Simulation summary

Formula  Symmetry  Theory  Result
NaV2O5  Pmn21  r²SCAN+U  shortest V–O bond length 1.61 Å; shortest Na–O bond length 2.44 Å
K2BaPbF8  P2/m, no. 10  DFT-r2SCAN  shortest Pb–F bond length 2.09 Å; shortest Ba–F bond length 2.57 Å; shortest K–F bond length 2.60 Å
C3H3O2Br  Cmc21  r²SCAN+rVV10  shortest H–O bond length 1.01 Å; shortest C–H bond length 1.09 Å; shortest C–O bond length 1.24 Å; NN C–C separation 1.36 Å; shortest C–Br bond length 1.88 Å
KBiCd2F8  Pmmm, no. 47  DFT-r2SCAN  shortest Cd–F bond length 2.23 Å; shortest Bi–F bond length 2.32 Å; shortest K–F bond length 2.53 Å
SrPtZn2  Cmcm  DFT-r2SCAN  shortest Pt–Zn bond length 2.58 Å; shortest Sr–Pt bond length 3.06 Å
C38H20F12N4O4Pd2  P-1, no. 2  r²SCAN+rVV10  shortest H–C bond length 1.08 Å; shortest C–O bond length 1.26 Å; shortest N–C bond length 1.32 Å; shortest C–F bond length 1.33 Å; NN C–C separation 1.38 Å; shortest N–Pd bond length 2.00 Å
TlOCl  Pmmn, no. 59  r²SCAN+rVV10  shortest Tl–O bond length 2.21 Å; shortest Tl–Cl bond length 2.60 Å
TiTaGe2As2  P4mm, no. 99  DFT-r2SCAN  NN Ge–Ge separation 2.52 Å; shortest Ti–As bond length 2.69 Å; shortest Ta–As bond length 2.72 Å
Ag3Au12Sn  P4/mmm  DFT-r2SCAN  shortest Ag–Au bond length 2.90 Å; NN Au–Au separation 2.90 Å; shortest Au–Sn bond length 2.94 Å
RaGa2Br8  C2/m  r²SCAN+rVV10  shortest Ga–Br bond length 2.33 Å; shortest Ra–Br bond length 3.34 Å
La2Pt4AgZn3  P-4m2, no. 115  DFT-r2SCAN  shortest Pt–Zn bond length 2.49 Å; shortest Pt–Ag bond length 2.71 Å; shortest La–Pt bond length 3.15 Å
CsSnAsBr6  P312  r²SCAN+rVV10  shortest As–Br bond length 2.66 Å; shortest Sn–Br bond length 2.97 Å; shortest Cs–Br bond length 3.55 Å
CsRbAuBr  R3m, no. 160  r²SCAN+rVV10  shortest Rb–Br bond length 3.42 Å; shortest Rb–Au bond length 3.46 Å; shortest Cs–Au bond length 3.56 Å
Ba2MnScTe5  Cmc21, no. 36  r²SCAN+rVV10  shortest Mn–Te bond length 2.61 Å; shortest Sc–Te bond length 2.85 Å; shortest Ba–Te bond length 3.43 Å
Mg2Rh2Zn  P4/mbm  DFT-r2SCAN  shortest Rh–Zn bond length 2.50 Å; shortest Mg–Rh bond length 2.62 Å
BaCo2Ga9  P6/mmm, no. 191  DFT-r2SCAN  shortest Co–Ga bond length 2.26 Å; shortest Ba–Ga bond length 3.49 Å